{"formula": "monoclinic Co9Cu3O16", "sg": "#8", "xc": "r2SCAN+U", "energy above the hull (EAH) [meV atom⁻¹]": 18, "mass per unit volume [g/cm³]": 6.14}
{"formula": "4H-SiC", "sg": "P63mc", "case": "Al on Si's site next to Si on C's site", "xc": "HSE06", "binding energy (Al_Si^× + Si_C^• -> (Al_Si-Si_C)^•, positive means attraction) [eV]": 1.30, "binding energy (Al_Si′ + Si_C^• -> (Al_Si-Si_C)^×, positive means attraction) [eV]": 0.74, "binding energy (Al_Si′ + Si_C^× -> (Al_Si-Si_C)′, positive means attraction) [eV]": -0.41}
{"formula": "orthorhombic BiClMnS2", "sg": "#62", "case": "at 300 K", "xc": "r²SCAN", "phonon thermal conductivity [W/m-K]": 1.4, "κL (isotopically pure) [W/m-K]": 1.4, "κL at 100 nm grain size [W/m-K]": 1.1, "lattice thermal diffusivity [mm²/s]": 0.81, "isochoric heat capacity per unit volume [MJ/(m³ K)]": 1.72, "heat-capacity-weighted anharmonic linewidth (% of frequency)": 4.7}
{"formula": "FePdAl2", "sg": "P4/mmm", "case": "on the lattice of FeNiAl2", "xc": "EAM (force field)", "remark": "without LO-TO splitting", "top zone-centre optical mode [cm-1]": 313}
{"formula": "orthorhombic AsFeP", "sg": "#31", "xc": "r²SCAN", "vibrational free energy at 50 K [meV atom⁻¹]": 52, "vibrational free energy at 100 K [meV atom⁻¹]": 51, "vibrational free energy at 200 K [meV atom⁻¹]": 42, "vibrational free energy at 298 K [meV atom⁻¹]": 25, "vibrational free energy at 600 K [meV atom⁻¹]": -68, "vibrational free energy at 1000 K [meV atom⁻¹]": -249}
{"formula": "Ge7C", "sg": "Pmm2", "xc": "HSE06", "bulk modulus K [GPa]": 86}
{"formula": "triclinic Cl8KLiNp2", "sg": "#2", "xc": "r2SCAN+U", "Np-projected spin moment magnitude from a calculation with spin-orbit coupling [μB]": 3.56, "spin contribution to the total magnetic moment with SOC [μB per formula unit]": 7.76}
{"formula": "hexagonal B3ReU", "sg": "#194", "case": "+0.8% uniaxial strain along [11-20]", "xc": "HSE06", "theoretical bandgap energy [eV]": 0.00}
{"formula": "tetragonal CaCl4CsRb", "sg": "#107", "case": "-1.2% biaxial strain in the (001) plane", "xc": "HSE06+BSE", "ground-state direct-exciton binding energy [eV]": 1.072, "excitation energy of the lowest-lying bright excitonic state [eV]": 5.395, "real part of the complex refractive index at 589 nm with excitonic effects": 1.755}
{"formula": "YPd7", "sg": "Fm-3m", "xc": "GGA-PBEsol", "frequency of the lowest Γ-point optical mode (negative values denote imaginary frequencies) [cm-1]": 95.86, "λe-ph": 0.193, "mean free path le of conduction electrons at 300 K [nm]": 11.76}
{"formula": "tetragonal Ga4MnRe3Si4", "sg": "#107", "case": "+3% uniaxial strain along [110]", "xc": "revPBE0", "theoretical minimum direct band gap [eV]": 1.515}
{"formula": "monoclinic Ga2Sn4Sr3", "sg": "#12", "case": "Mössbauer hyperfine parameters of 119Sn", "xc": "r²SCAN", "average Mössbauer isomer shift (IS) referenced to CaSnO3 or SnO2 [mm/s]": 2.04}
{"formula": "SrIrCuZn", "sg": "R3m", "case": "-1.5% uniaxial strain along [1-100]", "xc": "HSE06", "V/N [Å^3/atom]": 21.3}
{"formula": "monoclinic OsPt7Ru8Sc15V", "sg": "#8", "xc": "r²SCAN", "energy relative to competing phases [meV atom⁻¹]": 46}
{"formula": "MgScAuPt", "sg": "P4mm", "xc": "LDA", "V/N [Å^3/atom]": 16.8}
{"formula": "film of Al(110) [Fm-3m] on Si3Ge(112) [P-4m2] [diamond structure (110)], lattice match 4", "xc": "r2SCAN+rVV10", "shortest interatomic distance across the interface [Å]": 2.45, "dipole potential step across the interface [eV]": -0.613}
{"formula": "YZrBi", "sg": "P4/nmm", "xc": "OFR2", "V/N [Å^3/atom]": 25.9}
{"formula": "Ba2MgTaO6", "sg": "Fm-3m", "xc": "r²SCAN", "Ba 5p PDOS per atom integrated over occupied states": 5.9, "centroid of the occupied Ba 5p PDOS (EF = 0) [eV]": -10.18, "Ta 5d PDOS per atom integrated over occupied states": 2.4, "centroid of the occupied Ta 5d PDOS (EF = 0) [eV]": -3.11, "O 2p PDOS per atom integrated over occupied states": 5.1, "centroid of the occupied O 2p PDOS (EF = 0) [eV]": -1.72}
{"formula": "trigonal BaCrIO6", "sg": "#149", "xc": "r²SCAN", "E(VB) − E(VB−1) in the spin channel of the valence-band maximum [eV]": 0.01}
{"formula": "monoclinic Bi2Li3S6Y", "sg": "#12", "xc": "r²SCAN", "splitting of the top two valence bands [eV]": 0.71}
{"formula": "In0.0625Al0.6875Ga0.25N/Al0.875Ga0.125N on AlN(0001)", "xc": "HSE06 + SOC", "band offset CBM(second layer) − CBM(first layer) [eV]": 0.605, "theoretical Eg(first layer) [eV]": 4.30, "theoretical Eg(second layer) [eV]": 5.33}
{"formula": "rhombohedral CCrGaMn", "sg": "#160", "xc": "r²SCAN", "EFG Vzz (C) [×10²¹ V/m²]": 0.70, "EFG asymmetry parameter η at the C site": 0.00}
{"formula": "tetragonal Co4GaMn3", "sg": "#139", "xc": "r²SCAN", "percent a-axis strain at 1% volumetric strain": 0.32, "relative change in cell parameter c (%) for a relative volume change of 1%": 0.37}
{"formula": "tetragonal Fe2LaP2", "sg": "#139", "xc": "r²SCAN", "C11 [GPa]": 191, "C12 [GPa]": 55.2, "C13 [GPa]": 67.2, "C33 [GPa]": 119, "C44 [GPa]": 53.4, "C66 [GPa]": 78.7}